DFT results

Task: estimate the PET-MAD-S 1.6 (machine-learned potential) result for BaCdAsF in P4/nmm.
Answer: conventional cell volume 187.6 Å³ and number of formula units Z 2

Task: estimate the r2SCAN+rVV10 result for Rb4Ce3DyS8 in R-3m.
Answer: cell volume V (hexagonal axes) 1389 Å³, number of formula units Z 3 and volume per atom 28.94 Å³

Task: estimate the GGA-PBEsol result for CaMg2PBi in P3m1.
Answer: cell volume 125.5 Å³ and number of formula units Z 1

Q: What does r2SCAN+rVV10 give for Zn2SnO2 in P2/m?
A: The unit cell volume (20 atoms) is 301.0 Å³ and the volume per atom is 15.05 Å³.

Q: What does SevenNet-0 (machine-learned potential) give for TiGeO4 in P-42_1m?
A: The unit cell volume is 123.3 Å³ and the number of atoms in the cell is 12.

Task: estimate the r2SCAN+rVV10 result for CsAcO2 in R-3m.
Answer: conventional cell volume (hexagonal axes, Z = 3) 270.1 Å³

Q: What does GGA-PBEsol give for Y3Sc4N7 in R3m?
A: The unit cell volume (hexagonal axes, 42 atoms) is 524.2 Å³.

Task: estimate the PET-OMat-S (machine-learned potential) result for Ga2NAs in C2/m.
Answer: unit cell volume (16 atoms) 279.8 Å³

Task: estimate the DFT-LDA result for xenotime yttrium phosphate.
Answer: unit-cell volume (Z = 4) 276.1 Å³ and volume per atom 11.50 Å³

Task: estimate the PET-OMat-S (machine-learned potential) result for AgCuZnAl in P4mm (remark: doubtful: it relaxed to a cell whose proportions differ from the given one's by over 8%).
Answer: volume of the unit cell (Z = 1) 58.95 Å³ and volume per atom 14.74 Å³

Q: What does GGA-PBEsol give for TiV2MoO6 in R3?
A: The unit cell volume (hexagonal axes, 30 atoms) is 296.8 Å³.

Task: estimate the vdW-DF-cx result for cupric oxide in P4_2/mmc.
Answer: cell volume V (4 atoms) 43.40 Å³

Task: estimate the optB88-vdW result for LaAuO3 in Ama2.
Answer: cell volume 310.0 Å³ and number of atoms in the cell 20

Q: What does HSE give for α-lithium boron nitride?
A: The conventional cell volume is 110.5 Å³ and the number of atoms in the cell is 12.

Q: What does r²SCAN give for Mg5Ag2Ga5 in C2/m?
A: The cell volume is 454.6 Å³ and the number of atoms in the cell is 24.

Q: What does r2SCAN+rVV10 give for LiAgGa2Te4 in I-4?
A: The unit cell volume is 475.8 Å³ and the number of atoms in the cell is 16.

Task: estimate the rSCAN result for Ta2AuAl in P4/mmm.
Answer: cell volume V (Z = 1) 67.22 Å³

Task: estimate the MACE-MPA-0 (machine-learned potential) result for Pb2HgSe2Te in Immm.
Answer: unit cell volume 361.8 Å³, number of formula units Z 2 and volume per atom 30.15 Å³

Q: What does SCAN+rVV10 give for Ga4B2N4AsP in Cm?
A: The cell volume V is 283.8 Å³ and the number of atoms in the cell is 24.

Task: estimate the r2SCAN+rVV10 result for CaBi2O4 in C2/m.
Answer: volume of the unit cell 236.6 Å³ and number of formula units Z 2

Q: What does r²SCAN give for Tl2PbZrS4 in C2/c?
A: The volume of the unit cell (32 atoms) is 831.0 Å³.

Task: estimate the GGA-PBEsol result for YNi2In4 in I4/mmm.
Answer: unit cell volume (14 atoms) 266.4 Å³ and volume per atom 19.03 Å³

Task: estimate the r²SCAN result for Mn3Sb2 in P4_2/nmc.
Answer: volume of the unit cell 1021 Å³ and number of formula units Z 8

Q: What does HSE give for Ca2Ni4AgP3 in P-4m2?
A: The cell volume is 150.9 Å³ and the number of atoms in the cell is 10.

Q: What does r²SCAN give for nickel digermanide in C2/m?
A: The unit cell volume is 180.0 Å³ and the number of atoms in the cell is 12.

Q: What does r²SCAN give for UTa5Ga4 in P4/m?
A: The volume of the conventional unit cell (10 atoms) is 174.4 Å³.

Task: estimate the r²SCAN result for beryllium carbonate in Ama2.
Answer: volume of the conventional unit cell (20 atoms) 206.6 Å³

Q: What does r²SCAN give for rock-salt CdS in Fm-3m?
A: The cell volume V (8 atoms) is 162.7 Å³.

Q: What does r2SCAN+rVV10 give for Ba2AgP in Fm-3m?
A: The unit-cell volume (16 atoms) is 486.7 Å³.

Task: estimate the vdW-DF3-opt1 result for PdCu2Ag in P4/mmm.
Answer: unit cell volume 54.45 Å³ and number of formula units Z 1

Q: What does PBEsol+D3 give for zinc germanium arsenide in P-4m2?
A: The unit cell volume is 87.53 Å³ and the number of atoms in the cell is 4.

Q: What does SevenNet-l3i5 (machine-learned potential) give for Hf2N2Se in Immm?
A: The unit cell volume (10 atoms) is 178.7 Å³.